Simulation summary

ErFe4Ge2 (P42/mnm); r²SCAN; μ_Er (excl. 4f moments) -0.14 Bohr magnetons; μ_Fe (excl. 4f moments) 2.67 Bohr magnetons; μ_Ge (excl. 4f moments) -0.07 Bohr magnetons